Simulation summary

[r2SCAN meta-GGA] Nb3TiO8 (space group Pmmm): cell volume = 137.9 Å³, number of atoms in the cell = 12
[r2SCAN+rVV10] orthorhombic Tc3SnAs6 (space group Cmce, #64): cell volume V = 1369 Å³, number of atoms in the cell = 80
[CHGNet 0.3.0+D3(BJ) (machine-learned potential)] tetragonal SrHfN2 (space group P4/nmm, #129): cell volume V (Z = 2) = 132.2 Å³
[DFT (PBE)] GdRh3Si2 (space group P6/mmm): unit-cell volume (Z = 1) = 97.62 Å³
[PBEsol+D3] calcite calcium carbonate (space group R-3c, #167): unit cell volume (hexagonal axes, Z = 6) = 360.0 Å³
[HSE03] Ag5Mg (space group R32): unit-cell volume (hexagonal axes, Z = 3) = 322.1 Å³, volume per atom = 17.89 Å³
[PET-OMAD-S (machine-learned potential)] trigonal silicon carbide (space group P3m1, #156): cell volume (6 atoms) = 64.27 Å³, volume per atom = 10.71 Å³
[r2SCAN+SOC] tetragonal CaCuAl (space group P4/nmm, #129): unit cell volume (Z = 2) = 124.0 Å³, volume per atom = 20.66 Å³
[SevenNet-0+D3(BJ) (machine-learned potential)] tetragonal Pb2SnTiO6 (space group P4/mmm, #123): cell volume V = 130.7 Å³, number of formula units Z = 1
[PBE+D3(BJ)-ATM] rutile GeO2 (space group P42/mnm): cell volume V = 57.62 Å³, number of formula units Z = 2, volume per atom = 9.603 Å³
[DFT (PBEsol)] monoclinic Hg4S3Se (space group Pm, #6): unit cell volume = 211.7 Å³, number of formula units Z = 1
[HSE06 hybrid DFT] rhombohedral silver thiocyanate (space group R3m, #160): unit-cell volume (hexagonal axes, Z = 3) = 283.8 Å³
[r2SCANh] triclinic LiAg7Al8O16 (space group P1, #1): cell volume V (32 atoms) = 397.8 Å³
[MACE-MPA-0+D3(BJ) (machine-learned potential)] monoclinic CaOCl (space group C2/m, #12): cell volume (12 atoms) = 232.5 Å³
[r2SCAN meta-GGA] BaSrZnAs2 (space group Cmc21): unit cell volume = 577.6 Å³, number of formula units Z = 4
[r2SCAN meta-GGA] zincblende manganese antimonide: volume of the conventional unit cell (8 atoms) = 238.6 Å³